InAuPtLa (space group No. 160)
functional: AM05
volume: 22.4 Å^3/atom